Computed values

When Cs1 Sb2 Te2 Y3 (R-3m) is calculated with r2SCAN+rVV10, the formation energy is -1.53 eV atom⁻¹.